- Ag$_{2}$PdY$_{3}$ (space group #123): MACE-MPA-0 (machine-learned potential) volume 23.5 Å³/atom
- ZnCd$_{6}$Se$_{7}$ (space group #160): Stillinger-Weber (force field) lowest optical phonon at the zone centre (negative if imaginary) 27.95 cm⁻¹
- BiCa$_{4}$AsO (space group #107): r²SCAN + SOC undoped Seebeck coefficient (a, 600 K) -37 μV/K, undoped Seebeck coefficient (a, 900 K) -33 μV/K, undoped Seebeck coefficient (c, 600 K) -363 μV/K, undoped Seebeck coefficient (c, 900 K) -256 μV/K
- BiAsS$_{3}$ (space group #4): r²SCAN+rVV10 energy of formation -0.27 eV/atom
- MnNa$_{3}$K$_{3}$Br$_{8}$ (space group #166): HSE06 hybrid DFT theoretical band gap 4.79 eV
- CdCoTb$_{4}$ (space group #216): r2SCAN meta-GGA phonon energy below which half of the resistivity at 77 K lies 8.2 meV
- yttrium metaborate (YB$_{3}$O$_{6}$) (space group #72), point defect Mg$_\text{Y}$, growth conditions giving the lowest defect formation energy: r²SCAN with HSE06 band edges (remark: further charges may be stable) formation energy with Fermi level in mid gap 1.07 eV
- Al$_{2}$Ca$_{3}$Ge$_{3}$O$_{12}$ (space group #142): r2SCAN meta-GGA net moment 0.00 μB/atom